DFT results

InxGa1−xP (x = 0.5625)/InxGa1−xP (x = 0.4375) heterojunction, pseudomorphic on GaAs(110) | HSE06 + SOC | electron barrier from the first layer into the second 0.0551 eV | hole barrier from the first layer into the second 0.0359 eV | theoretical first layer's gap 1.85 eV | theoretical second layer's gap 1.94 eV
Si/Si0.8125Ge0.1875 on Si0.8125Ge0.1875(001) | HSE06 + SOC | electron barrier from the first layer into the second 0.146 eV | hole barrier from the first layer into the second -0.107 eV | theoretical first layer's gap 1.001 eV | theoretical second layer's gap 1.040 eV
MgSe/GaAs on MgS0.5Se0.5(110) | HSE06 + SOC (remark: this method failed a lab check: barrier for electrons) | electron barrier from the first layer into the second -0.765 eV
NaTaO3/Sr0.5Ca0.5Sn0.25Ti0.75O3 heterojunction, pseudomorphic on NaTaO3(001) | a dielectric-dependent hybrid + SOC (remark: this method failed a lab check: barrier for electrons) | electron barrier from the first layer into the second -0.175 eV
AlxGa1−xN (x = 0.125)/In0.1875Al0.1875Ga0.625N heterojunction, pseudomorphic on ZnO(0001) | HSE06 + SOC | electron barrier from the first layer into the second -0.353 eV | theoretical first layer's gap 3.247 eV | theoretical second layer's gap 2.846 eV
AlP/In0.625Ga0.375P on GaAs(001) | HSE06 + SOC | electron barrier from the first layer into the second 0.304 eV | hole barrier from the first layer into the second -0.445 eV | theoretical first layer's gap 1.886 eV | theoretical second layer's gap 1.745 eV
In0.5625Al0.1875Ga0.25As/In0.75Ga0.25As0.1875P0.8125 on InP(001) | HSE06 + SOC | electron barrier from the first layer into the second 0.119 eV | hole barrier from the first layer into the second 0.192 eV | theoretical first layer's gap 0.882 eV | theoretical second layer's gap 1.19 eV
In0.1875Al0.8125As0.0625Sb0.9375/GaSb heterojunction, pseudomorphic on GaSb(001) | HSE06 + SOC | electron barrier from the first layer into the second -0.437 eV | hole barrier from the first layer into the second -0.353 eV | theoretical first layer's gap 1.378 eV | theoretical second layer's gap 0.589 eV
Zn0.625Mg0.375S0.625Se0.375/HgxZn1−xS (x = 0.5) heterojunction, pseudomorphic on Zn0.5625Cd0.4375S(001) | HSE06 + SOC | electron barrier from the first layer into the second -1.292 eV | hole barrier from the first layer into the second -0.315 eV | theoretical first layer's gap 3.177 eV | theoretical second layer's gap 1.571 eV
SrHfxTi1−xO3 (x = 0.25)/YScO3 heterojunction, pseudomorphic on SrTiO3(001) | a dielectric-dependent hybrid + SOC (remark: this method failed a lab check: barrier for electrons) | electron barrier from the first layer into the second 3.044 eV
Si1−xGex (x = 0.9375)/Hg0.5Zn0.5S0.9375Se0.0625 heterojunction, pseudomorphic on GaAs(110) | HSE06 + SOC (remark: this method failed a lab check: barrier for electrons) | electron barrier from the first layer into the second -0.494 eV
Si1−xGex (x = 0.25)/Si heterojunction, pseudomorphic on Si0.875Ge0.125(001) | HSE06 + SOC | electron barrier from the first layer into the second -0.156 eV | hole barrier from the first layer into the second 0.207 eV | theoretical first layer's gap 0.996 eV | theoretical second layer's gap 1.047 eV [observed: the interface of Si with Si0.75Ge0.25: conduction band offset 0 eV (in size, film, strained, on unstrained Si (y = 0), error 60 meV, in situ x-ray photoemission); the interface of Si0.75Ge0.25 with Si: valence band offset 0.13 eV (Si0.75Ge0.25's edge is the higher)]